DFT results

Within r2SCAN+rVV10, Sr2La4P3O2 (I4/mmm) is found to have an elastic stiffness constant C11 of 127 GPa, an elastic stiffness constant C12 of 58.6 GPa, an elastic stiffness constant C13 of 36.9 GPa, an elastic stiffness constant C33 of 135 GPa, an elastic stiffness constant C44 of 29.9 GPa and an elastic stiffness constant C66 of 40.4 GPa.
Within r²SCAN, the Sc-Rh-Ga compound ScRh5Ga4 (P4/mmm, #123) is found to have an elastic stiffness constant C11 of 251 GPa, an elastic stiffness constant C12 of 173 GPa, an elastic stiffness constant C13 of 157 GPa, an elastic stiffness constant C33 of 275 GPa, an elastic stiffness constant C44 of 75.2 GPa and an elastic stiffness constant C66 of 84.6 GPa.
Within r²SCAN, silver magnesium indium sulfide (AgMg2InS4) (Cm, #8) is found to have an elastic stiffness constant C44 of 16.0 GPa, an elastic stiffness constant C55 of 18.0 GPa, an elastic stiffness constant C66 of 15.3 GPa, an elastic stiffness constant C15 of 4.3 GPa, an elastic stiffness constant C25 of -0.9 GPa and an elastic stiffness constant C35 of 0.5 GPa.
erbium trihydride (P-3c1, #165) was studied in r²SCAN, where its elastic stiffness constant C11 equals 205 GPa, its elastic stiffness constant C12 equals 58.2 GPa, its elastic stiffness constant C13 equals 21.4 GPa, its elastic stiffness constant C33 equals 188 GPa, its elastic stiffness constant C44 equals 44.1 GPa and its elastic stiffness constant C14 equals -1.8 GPa.
Within r²SCAN, ZnSc2(SeO3)4 (Pc) is found to have an elastic stiffness constant C11 of 81.1 GPa, an elastic stiffness constant C12 of 26.7 GPa, an elastic stiffness constant C13 of 30.8 GPa, an elastic stiffness constant C22 of 63.0 GPa, an elastic stiffness constant C23 of 26.1 GPa and an elastic stiffness constant C33 of 56.9 GPa.
the Mo-Pt compound MoPt (Pmma, #51) was studied in r²SCAN, where its elastic stiffness constant C44 equals 132 GPa, its elastic stiffness constant C55 equals 137 GPa and its elastic stiffness constant C66 equals 119 GPa.
the Ti-Co-Al compound TiCo5Al4 (P4/mmm, #123) was studied in r²SCAN, where its elastic stiffness constant C11 equals 314 GPa, its elastic stiffness constant C12 equals 107 GPa, its elastic stiffness constant C13 equals 113 GPa, its elastic stiffness constant C33 equals 309 GPa, its elastic stiffness constant C44 equals 143 GPa and its elastic stiffness constant C66 equals 138 GPa.
zinc nickel oxide (ZnNi4O5) (Immm, #71) was studied in r2SCAN+U, where its elastic stiffness constant C11 equals 341 GPa, its elastic stiffness constant C12 equals 132 GPa, its elastic stiffness constant C13 equals 155 GPa, its elastic stiffness constant C22 equals 368 GPa, its elastic stiffness constant C23 equals 130 GPa and its elastic stiffness constant C33 equals 337 GPa.